Computed values

Ta₄N₅(100) [I4/m]/Ag₃Sn(001) [Pmmn] by r²SCAN+rVV10 => separation work 1.63 J/m^2, smallest cross-interface atomic separation 2.28 Å, contact potential difference Φ(Ta₄N₅) − Φ(Ag₃Sn) -1.01 eV
BaPdO₃ in P6₃mc by PBEsol+U => volume 14.8 Å³/atom
M-type LuTaO₄ by r2SCAN => elastic stiffness constant C46 -7.3 GPa
RbNb₂PSe₁₀ in Pc by r²SCAN+rVV10 => computed band gap 1.12 eV
SrCaGe(001) [Pnma]/Ga₂O₃(01-12) [R-3c], coincidence cell 2 by r²SCAN+rVV10 => separation work 1.37 J/m^2, smallest cross-interface atomic separation 2.32 Å, interface dipole -0.708 eV
Ca₃Al₃P in P2₁/m by r2SCAN => density of states at the Fermi energy 0.29 per eV per atom
Cu₅Au₄Zn₂ in P2/m by r2SCAN => N_3d(EF) of Cu in states/(eV·Cu atom) 0.090, N_5d(EF) of Au in states/(eV·Au atom) 0.080, N_3d(EF) of Zn in states/(eV·Zn atom) 0.005
MgCd₂Se₃ in Imm2, holes by HSE06+SOC => 900 K Seebeck coefficient when doped to 1e+18 carriers per cubic centimeter 701 μV K⁻¹, 900 K Seebeck coefficient when doped to 1e+19 carriers per cubic centimeter 503 μV K⁻¹, 900 K Seebeck coefficient when doped to 1e+20 carriers per cubic centimeter 309 μV K⁻¹, 900 K Seebeck coefficient when doped to 1e+21 carriers per cubic centimeter 142 μV K⁻¹
Y₃Sb₂Se in P-3m1, (11-20) surface plane, slab thickness = 6.4 Å by HSE06 => computed band gap 0.00 eV
Ag4Au4Sb in I4/mmm by r2SCAN => mean Bader basin volume V_Bader of Ag 16.5 Å^3, mean Bader basin volume V_Bader of Au 19.4 Å^3, mean Bader basin volume V_Bader of Sb 20.7 Å^3
BiIn₂GaI₆ in R3 by r²SCAN+rVV10 => distance to the convex hull 97 meV atom⁻¹, crystal binding energy relative to isolated atoms 2.38 eV per atom, ρ 4.94 g/cc, spin-orbit-corrected formation energy per atom -0.382 eV per atom
BaC2O2N2 in R-3c by r2SCAN => specific heat at constant volume at 298 K 0.441 J/g·K
marcasite-type RuTe₂, tellurium vacancy (VTe), at the chemical potential limit most favorable to the defect by r²SCAN with HSE06 band edges (remark: further charges may be stable) => charge-state -1 formation energy (EF at the VB maximum) 3.55 eV, charge-state -2 formation energy (EF at the VB maximum) 4.22 eV, charge-state -3 formation energy (EF at the VB maximum) 5.63 eV, charge-state -4 formation energy (EF at the VB maximum) 7.09 eV
P-4m2 InGaP2(001) [zincblende (100)] on F-43m GaAs(100), fit 2 by r²SCAN+rVV10 => min. cross-interface atomic distance 2.38 Å
Ru3Ir in P-6m2, (11-20) surface, 6.7 Å film by r2SCAN => electronic DOS in a window of about ±0.2 eV centered on the Fermi energy 1.224 states/eV per atom
CN in Pnnm, electrons by r²SCAN+SOC => highest power factor normalised by the relaxation time at 300 K 17 ×10¹⁰ W/(m K² s), highest power factor normalised by the relaxation time at 600 K 42 ×10¹⁰ W/(m K² s), highest power factor normalised by the relaxation time at 900 K 71 ×10¹⁰ W/(m K² s)
Fe2TiV3(PO4)6 in P1 by r²SCAN+U => distance to the convex hull 18 meV atom⁻¹, ρ 3.36 g/cc
ScCo₂GeC in Cmcm by r2SCAN => absorptive part of the interband relative permittivity at 3 eV 12, absorptive part of the interband relative permittivity at 5 eV 8.9
La₆BiSe₅ in C2/m by r²SCAN+rVV10 => N_5d(EF) of La in states/(eV·La atom) 0.74, N_4f(EF) of La in states/(eV·La atom) 0.17, N_6s(EF) of Bi in states/(eV·Bi atom) 0.002, N_6p(EF) of Bi in states/(eV·Bi atom) 0.13, N_4p(EF) of Se in states/(eV·Se atom) 0.055
Li₅AlO₄ in Pmmn by r2SCAN => αe 2.27, polaron binding energy E_pol (electron) 199 meV, electron-polaron mass m_pol 0.92 m₀, average ħω_LO 85 meV
I4/mmm TiAl3(101) on F-43m CdTe(110) by r²SCAN+rVV10 (remark: this method failed a lab check: work of separation) => separation work 1.47 J/m^2
NaBi₂MnO₆ in R3 by r²SCAN+U => enthalpy of formation -1.53 eV per atom
TiSiO4 in F-43m, Si on Ti's site, in the growth that favours it most by r²SCAN with HSE06 band edges => charge-state 0 formation energy (EF at the VB maximum) -0.01 eV
CaAu3 in Pmmn by r2SCAN => average interband contribution to Im(ε) in the 800–2500 nm range 28
Co₃Ir in Pnma by r2SCAN => net magnetization 1.54 μB/atom
NiV₂S₄ in C2/m, (40-1) surface plane, terminated by a half-occupied layer of NiS₂, with V beneath by r2SCAN => E_vac − EF 4.89 eV
ordered W₀.₈₇₅Mo₀.₁₂₅ in Im-3m, (100) surface plane, W₃Mo-terminated, with 4 W beneath by r2SCAN => E_vac − EF 4.02 eV
Ba2H3Br in P-3m1, holes by HSE06+SOC => 300 K Seebeck coefficient when doped to 1e+18 carriers per cubic centimeter 483 μV K⁻¹, 300 K Seebeck coefficient when doped to 1e+19 carriers per cubic centimeter 287 μV K⁻¹, 300 K Seebeck coefficient when doped to 1e+20 carriers per cubic centimeter 103 μV K⁻¹
CaAg in Cmcm by r2SCAN => unscreened Drude plasma energy 5.05 eV, unscreened plasma energy (minimum over polarisation directions) 4.45 eV, energy of the lowest plasmon mode 4.05 eV, spectral width of the transmission window above the plasmon 0.00 eV, LSPR quality factor −ε′/ε″ (λ = 633 nm) 1.2, solar absorptance of an opaque sample 28 %
KBrCl₂ in R-3m by PET-MAD-S 1.6 (machine-learned potential) => lowest zone-center optical phonon frequency (negative if imaginary) 61.68 cm-1
CsRb2Au3 in P4/mmm by r²SCAN shifted to the HSE06 gap => RI (long-wavelength limit) 2.51, high-frequency relative permittivity 6.29, real refractive index (589 nm) 3.18, optical birefringence (λ → ∞) 0.024, birefringence at 589 nm 0.136, direct absorption edge (α = 1 μm⁻¹) 1.78 eV
ordered Hf₀.₂₅Zr₀.₇₅MoN in I4mm by MACE-MPA-0 (machine-learned potential) => C44 91.90 GPa, VRH Poisson's ratio 0.308, polycrystalline longitudinal elastic wave velocity vl 6.904 km s⁻¹, polycrystalline transverse sound velocity 3.636 km s⁻¹, θD from the mean sound velocity 508.0 K